First-principles data

r2SCAN run on cubic Co2NbSn, elements: metals finished: energy of the cheapest swap of two unlike atoms = 0.79 eV
r2SCAN+rVV10 run on KAgZrTe2S (P2_1/m, no. 11), elements: metals finished: energy of the cheapest swap of two unlike atoms = 1.94 eV
r2SCAN run on SrMg9Au2 (I41/amd) finished: energy of the cheapest swap of two unlike atoms = 0.58 eV
r2SCAN run on Lu5Ge3 (Pnma), elements: metals finished: energy of the cheapest swap of two unlike atoms = 3.69 eV
r2SCAN run on YFeAl4 (P2_1/m, no. 11), elements: metals (remark: another defect is cheaper) finished: energy of the cheapest swap of two unlike atoms = 1.00 eV
r2SCAN run on Mn4Rh3Te4 (P-43m, no. 215), elements: metals (remark: another defect is cheaper) finished: energy of the cheapest swap of two unlike atoms = 1.95 eV
r2SCAN run on Mn6Ni16Si7 (Fm-3m), elements: metals finished: energy of the cheapest swap of two unlike atoms = 1.31 eV
r2SCAN run on RhAs2 (P21/c), elements: metals finished: energy of the cheapest swap of two unlike atoms = 4.30 eV